{"formula": "Ba1 Ga1 Zn1", "sg": "#44", "xc": "GGA-PBEsol", "remark": "without LO-TO splitting", "top zone-centre optical mode [cm^-1]": 154}
{"formula": "C13H17ClN2O3S", "sg": "#2", "xc": "r²SCAN+rVV10", "electron effective mass mn* (density of states) [m_0]": 8.3, "effective density of states at the conduction band edge at room temperature [cm⁻³]": 6e+20, "E_CB2 − E_CB1 [eV]": 0.07, "effective hole mass [m_0]": 14, "hole density-of-states effective mass [m_0]": 10, "effective density of states in the valence band at room temperature [cm⁻³]": 7.9e+20}
{"formula": "Fe11 Re1 Y1", "sg": "#44", "xc": "r²SCAN", "volume per atom [Å³ per atom]": 13.3}
{"formula": "InB5O8(OH)2", "sg": "C2", "xc": "r²SCAN", "2p-projected electron count per B site in the occupied bands": 1.1, "barycentre of the filled part of the B 2p band referenced to the valence band edge Ev [eV]": -5.72, "2p-projected electron count per O site in the occupied bands": 4.9, "barycentre of the filled part of the O 2p band referenced to the valence band edge Ev [eV]": -3.43}
{"formula": "K1 La1 Se1 Te1", "sg": "#160", "xc": "WC", "calculated E_gap [eV]": 1.73}
{"formula": "Cs1 La1 O12 P4", "sg": "#4", "xc": "r²SCAN", "B/G ratio": 1.85, "speed of sound (longitudinal) [km s⁻¹]": 4.89, "transverse elastic wave velocity vt [km s⁻¹]": 2.74, "Debye sound velocity vD [km s⁻¹]": 3.05, "θ_Debye [K]": 357, "minimum phonon thermal conductivity [W m-1 K-1]": 0.89}
{"formula": "Pmmn Ag3Sn(100) on Fm-3m GeTe(110)", "xc": "r²SCAN+rVV10 with HSE06 band edges", "remark": "this method failed a lab check: a barrier's change between two metals on one substrate", "n-SBH [eV]": 0.24, "p-SBH [eV]": 0.04}
{"formula": "Ir1 Nb6 Rh1", "sg": "#200", "xc": "r²SCAN", "remark": "metallic, and in good metals electrons carry most of the heat", "B/G ratio": 2.18, "speed of sound (longitudinal) [km s⁻¹]": 5.89, "transverse elastic wave velocity vt [km s⁻¹]": 3.15, "Debye sound velocity vD [km s⁻¹]": 3.51, "θ_Debye [K]": 406, "minimum phonon thermal conductivity [W m-1 K-1]": 1.0}